Calculated properties

Calculations on CO2-V with HSE06 yield a volume of the conventional unit cell (12 atoms) of 90.48 Å³. Calculations on Cd4Se3Te (space group #8) with Stillinger-Weber (force field) yield a volume of the conventional unit cell of 466.9 Å³ and a number of atoms in the cell of 16. Calculations on Ta4Si3Ge (space group #47) with PBEsol yield a volume of the conventional unit cell of 125.3 Å³, a number of formula units Z of 1 and a volume per atom of 15.67 Å³. Calculations on Pb2HfTiO6 (space group #225) with LDA yield a volume of the conventional unit cell of 504.9 Å³ and a number of atoms in the cell of 40. Calculations on Ba4GeBi4 (space group P42/nmc) with r²SCAN+rVV10 yield a volume of the conventional unit cell of 742.7 Å³ and a number of atoms in the cell of 18. Calculations on MnPd5Si (space group #123) with r2SCAN yield a volume of the conventional unit cell (Z = 1) of 105.1 Å³ and a volume per atom of 15.02 Å³. With r²SCAN+D3(BJ), we obtain for Ag (space group Im-3m) a volume of the conventional unit cell (2 atoms) of 34.03 Å³ and a volume per atom of 17.01 Å³. With PBE+U, we obtain for In2Ti3VO9 (space group C2/m) a volume of the conventional unit cell (60 atoms) of 858.0 Å³. With PBE0, we obtain for NbGaGe (space group Cmcm) a volume of the conventional unit cell (12 atoms) of 193.3 Å³. With MACE-MPA-0 (machine-learned potential), we obtain for KSr2AsCl2 (space group P-6m2) a volume of the conventional unit cell of 193.3 Å³ and a number of atoms in the cell of 6. With r2SCAN, we obtain for Heusler Co2TaSn a volume of the conventional unit cell of 232.5 Å³ and a number of formula units Z of 4. With r2SCAN, we obtain for TiZrGe (space group #63) a volume of the conventional unit cell of 220.8 Å³, a number of atoms in the cell of 12 and a volume per atom of 18.40 Å³.